## Fd3̄m ZnGa₂O₄(100) grown on P4₂/nmc ZrO₂(001)
r2SCAN+rVV10 results
work of separation: 2.39 J/m²
shortest distance across: 1.90 Å
interface dipole: 0.80 eV